DFT results

## Bi₃Y₆Sb₂Te (space group #12)
r²SCAN+rVV10 results
remark: metallic, and in good metals electrons carry most of the heat
bulk over shear modulus: 1.60
longitudinal sound speed: 4.08 km/s
transverse sound speed: 2.39 km/s
mean sound speed: 2.65 km/s
Debye temperature: 253 K
minimum lattice thermal conductivity: 0.51 W/(m K)

## AuCu₄Ho (space group #216)
r2SCAN results
remark: metallic, and in good metals electrons carry most of the heat
bulk over shear modulus: 2.95
longitudinal sound speed: 4.09 km/s
transverse sound speed: 1.97 km/s
mean sound speed: 2.22 km/s
Debye temperature: 271 K
minimum lattice thermal conductivity: 0.75 W/(m K)